## WTaSe2Te2 in P-6m2
rev-vdW-DF2 results
volume of the conventional unit cell: 141.9 Å³
number of atoms in the cell: 6
volume per atom: 23.66 Å³